DFT results

[Stillinger-Weber (force field)] Zn7Se5Te2 (R3m): unit cell volume (hexagonal axes) = 1029 Å³, number of formula units Z = 3, volume per atom = 24.49 Å³
[r2SCAN] Sr3SnOSe4 (Pa-3): unit cell volume (72 atoms) = 1941 Å³
[SevenNet-0+D3(BJ) (machine-learned potential)] K5LiS6 (Amm2) (remark: doubtful: it relaxed to a cell whose proportions differ from the given one's by over 8%): unit cell volume = 646.4 Å³, number of formula units Z = 2
[PBEsol] Sc4TiO8 (C2/m): unit cell volume (26 atoms) = 312.3 Å³
[r2SCAN] Cs2PdH4 (P42/mnm): unit cell volume = 342.8 Å³, number of formula units Z = 2
[r2SCAN] MgCdS2 (P-3m1): unit cell volume = 230.0 Å³, number of atoms in the cell = 12
[EAM (force field)] CoPt2Ni2 (R3m): unit cell volume (hexagonal axes) = 185.9 Å³, number of formula units Z = 3
[PBEsol] Ti3MgC (Pm-3m): unit cell volume = 75.00 Å³, number of atoms in the cell = 5, volume per atom = 15.00 Å³